First-principles data

amorphous Ag5Se70Te25
functional: r2SCAN with HSE06's shift
remark: a learned potential made the glass
RI at 1550 nm: 3.945

amorphous Ge49In13Te38
functional: r2SCAN with HSE06's shift
remark: a learned potential made the glass
RI at 1550 nm: 4.775

amorphous As45S55
functional: r2SCAN with HSE06's shift
remark: a learned potential made the glass
RI at 1550 nm: 2.541

amorphous Si34Ge8Se58
functional: r2SCAN with HSE06's shift
remark: a learned potential made the glass
RI at 1550 nm: 2.377

amorphous Ge26Sb13Te55S6
functional: r2SCAN with HSE06's shift
remark: a learned potential made the glass
RI at 1550 nm: 4.503

amorphous Ge20Si20Te60
functional: r2SCAN with HSE06's shift
remark: a learned potential made the glass
RI at 1550 nm: 3.552

amorphous Si29Ga8Te63
functional: r2SCAN with HSE06's shift
remark: a learned potential made the glass
RI at 1550 nm: 2.913

amorphous Sb25Ge11Se64
functional: r2SCAN with HSE06's shift
remark: a learned potential made the glass
RI at 1550 nm: 2.939

amorphous Ge30As7S35Te28
functional: r2SCAN with HSE06's shift
remark: a learned potential made the glass
RI at 1550 nm: 2.948